First-principles data

Formula, Functional, C66 [GPa], experimental value
hexagonal close-packed zinc metal, revPBE, 51.0, C66 63 GPa (single crystal)